PBE run on HfSi2O6 [C222, no. 21] finished: unit cell volume = 306.5 Å³, number of atoms in the cell = 18, volume per atom = 17.03 Å³
r2SCAN run on Zn4SiN4 [Cmc2_1, no. 36] finished: unit-cell volume = 475.6 Å³, number of atoms in the cell = 36
r²SCAN+rVV10 run on AgGaGeTe4 [I-4, no. 82] finished: cell volume V = 430.8 Å³, number of atoms in the cell = 14
PET-OMat-S (machine-learned potential) run on Zn2SSe [Cm] finished: cell volume V = 350.2 Å³, number of atoms in the cell = 16, volume per atom = 21.89 Å³